Formula  Case  Method  Lowest zone-center optical phonon frequency (negative if imaginary) [cm-1]  one-third of the trace of the high-frequency dielectric tensor  Mean long-wavelength refractive index  Birefringence (ne − no)  measured
tetragonal BaTiO3  uniaxial strain ∥ [001]: +1%  PBE  -106.5  5.831  2.415  -0.217  unstrained BaTiO3 (P4mm): electronic permittivity = 5.76 (approximate, square of visible refractive index 2.4), refractive index = 2.4 (average); unstrained BaTiO3 (tetragonal, P4mm): size of the birefringence = 0.072 (single crystal, at 546.1 nm)